compound  symmetry  case  theory  adsorption energy for H2O bound to a cationic metal or metalloid centre [eV]  adsorption energy for NH3 bound to a cationic metal or metalloid centre [eV]  ΔΔE_ads(H2O − NH3) at a metal/metalloid ion site [eV]
MnGeTeO6  P312, #149  (0001) facet, on: cation  r²SCAN+U  -1.20  -1.39  0.19